Compound & Space group & Theory & Result \\
\hline
SrCaRhZn & R3m & r²SCAN+rVV10 & asymmetry parameter η of the Rh EFG tensor 0.00; EFG V$_{zz}$ (Zn) 7.79 ×10²¹ V/m²; asymmetry parameter η of the Zn EFG tensor 0.00; abs(C$_Q$) for Zn 23.0 MHz; highest Zn NQR frequency 6.89 MHz \\
Rb4CdU3O12 & Im-3m & r²SCAN & asymmetry parameter η of the U EFG tensor 0.00 \\
Hf$_2$Fe$_3$Ir & #166 & r²SCAN & asymmetry parameter η of the Hf EFG tensor 0.00; EFG V$_{zz}$ (Fe) -4.27 ×10²¹ V/m²; asymmetry parameter η of the Fe EFG tensor 0.23 \\
TaPt & #123 & r²SCAN & asymmetry parameter η of the Ta EFG tensor 0.00 \\
Ba$_2$Rh$_2$GeSi & #99 & r²SCAN+rVV10 & asymmetry parameter η of the Ge EFG tensor 0.00; asymmetry parameter η of the Si EFG tensor 0.00 \\